According to r2SCAN+rVV10, rocksalt barium sulfide (Fm-3m, #225) (300 K) has a percentage ratio of third-order to harmonic forces under classical thermal sampling of 18, a percentage contribution of four-phonon processes to the scattering of heat-carrying phonons of 11 and a percent of lattice heat conduction due to interband phonon tunneling of 1. According to r2SCAN meta-GGA, CaAu6Zn6 (P6/mmm, #191) has a Ca 3d PDOS at E_F (states/eV/Ca atom) of 0.42, an Au 5d PDOS at E_F (states/eV/Au atom) of 0.056 and a Zn 3d PDOS at E_F (states/eV/Zn atom) of 0.007. According to r2SCAN meta-GGA, Hf2TiInC (P4/mmm, #123) has an Im ε_inter at ħω = 3 eV of 24 and an Im ε_inter at ħω = 5 eV of 8.3. According to r2SCAN meta-GGA, CaNi2In (Pmma, #51) has a ratio of absorption cross-section to particle volume for a small sphere suspended in water at wavelengths of 400 to 700 nm of 22 μm²/μm³ and a ratio of absorption cross-section to particle volume for a small sphere suspended in water at wavelengths of 700 to 1350 nm of 5.7 μm²/μm³. According to HSE06 hybrid DFT, the Ge–Ge complex (Ge_Si–Ge_Si) in β-silicon nitride (remark: shallow levels aren't counted) has an upper limit of the stable charge-state range of 0 e. According to r2SCAN meta-GGA, TmWO4Cl (P-1) has an incompressibility of 74 GPa. According to r2SCAN meta-GGA, HfPd3In2 (P4/mmm) has a magnetic moment per atom of 0.00 μB/atom. At the r2SCAN+rVV10 level, ZnCr2Te4 (Fd-3m, #227) (remark: may be too low, without LO-TO splitting) shows a highest phonon frequency ω_max of 263 cm⁻¹. At the r2SCAN+rVV10 shifted to the HSE06 gap level, Cs3ScNp2S6 (C2/m, #12) shows a refractive index n (λ → ∞) of 2.41, a clamped-ion dielectric permittivity ε(∞) of 5.83, an index of refraction at 589 nm of 2.56, a birefringence in the long-wavelength limit of 0.366, a birefringence Δn at 589 nm of 0.396 and a threshold energy for direct absorption of 1 per micrometer of 1.67 eV. According to r2SCAN+rVV10, Mn2TaTe6 (C2/m) has a magnetic moment per atom of 0.79 μB/atom. According to r2SCAN meta-GGA, a (10-10)-oriented film of MgYAl (roughly 9 Å in thickness, outermost Y sites occupied by Sc) has a DOS within ~0.2 eV of E_F of 1.030 states/eV per atom. At the r2SCAN meta-GGA level, Y2FeAlC (P4/mmm, #123) shows an Y 4d PDOS at E_F (states/eV/Y atom) of 0.48, a Fe 3d PDOS at E_F (states/eV/Fe atom) of 0.45, an Al 3p PDOS at E_F (states/eV/Al atom) of 0.47 and a C 2p PDOS at E_F (states/eV/C atom) of 0.15. As measured, MgTiO3 (geikielite (hexagonal), R-3) has a refractive index of 2.19 (mean index). At the G0W0+BSE level, MgTiO3 (C2/m) shows a lowest direct exciton binding energy of 1.604 eV, a lowest optically allowed excitonic transition energy of 4.922 eV and a RI at 589 nm (incl. excitons) of 1.913. At the HSE06+D3 level, TiSeHBr (R3m, #160) shows a unit-cell edge length a of 3.362 Å, a unit-cell parameter c of 20.47 Å, a ρ of 5.163 g/cm^3, a mean nearest-neighbour (NN) spacing of 2.270 Å and a mean bond length at the Ti site for 3-fold coordination of 1.941 Å. At the r2SCAN+rVV10 shifted to the HSE06 gap level, C16H14O4S2 (P-1) shows a refractive index at 589 nm for light polarized at 44° to b of 1.75, an index of refraction at 41° to the a-axis for a wavelength of 589 nm of 1.90 and a n(589 nm) at 35° from c of 2.07. At the BEEF-vdW level, P on the S site (P_S) (5-fold site) in In3S4 (P-1, #2) (1/20 substitution) (remark: doubtful: the cells may differ in a second way, such as a distortion that only some of them made, so their differences needn't come from the stated change) shows a substitution energy E_sub of 0.74 eV.